formula, space group, theory, remark, magnetic moment [μB/formula unit]
BiRb2, Pnma, r2SCAN meta-GGA, -, 0.00
PaRb4O5, I4, r2SCAN meta-GGA, the magnetic order is undecided, 1.0
AlPtY, P213, r2SCAN meta-GGA, -, 0.00
AgNiC4N4, Cmcm, mTASK, other calculations of this phase find no net moment, 1.0
Mg3Sc4Rh, P4/mmm, r2SCAN+rVV10, doubtful, 0.31
RbHf4Zr2TiN8, R-3m, r2SCAN meta-GGA, -, 0.00
L12 Ni3V, -, DFT (PBEsol), other calculations of this phase find no net moment, 1.06
SnGeO4, Pbcn, r2SCAN+rVV10, -, 0.00
Heusler SnVCo2, -, r2SCAN meta-GGA, -, 3.0
FeN2 (iron dinitride), Pnnm, PBEsol+SOC, -, 0.07
Al4Fe3Re2, C2/m, r2SCAN meta-GGA, -, 2.70
TlBaSnSbTe5, Cmc21, r2SCAN+rVV10, -, 0.00
Mo3Ba6O14, P3, r2SCAN+U, -, 0.00
Ga4La3Ba, Pmmn, r2SCAN+rVV10, -, 0.19
Sn2MoO6, P42/mnm, HISS, other calculations of this phase find no net moment, 2.00
AuZr36Ge17N18, P-6m2, r2SCAN meta-GGA, -, 0.00
Sr5V2BiO10, Cm, r2SCAN meta-GGA, another spin order may be lower, 3.01
BaMn2Sb2, I4/mmm, RPBE, in its own antiferromagnetic order, 0.00
PtZnO3, R3c, r2SCAN meta-GGA, -, 0.00
LaTaO4, P2/c, HSE06 hybrid DFT, -, 0.00
MnSc2GeC, P4/mmm, r2SCAN meta-GGA, -, 0.00
ScFeRb2O4, Pc, r2SCAN+rVV10, -, 0.00
L10 NiFe, P4/mmm, DFT (PBEsol), -, 3.14
ZrSr3Se5, Pnma, r2SCAN meta-GGA, -, 0.00
Ta3TiN6, Ia-3, r2SCAN meta-GGA, -, 0.65
TlSeS, C2, r2SCAN+rVV10, -, 0.00
Al2Nb5C3, R-3m, DFT (PBEsol), -, 0.00
KYMg2Se4, P-3m1, r2SCAN meta-GGA, -, 0.00
ZnIr2Ba, R3m, r2SCAN meta-GGA, -, 0.7
SnCoCl6, R-3, HSE06 hybrid DFT, another spin order may be lower, 3.00
Fe6CdAg4Cs2F26, R-3m, r2SCAN meta-GGA, the magnetic order is undecided, 0.00
rock-salt lead(II) selenide, Fm-3m, HSE06 hybrid DFT, -, 0.00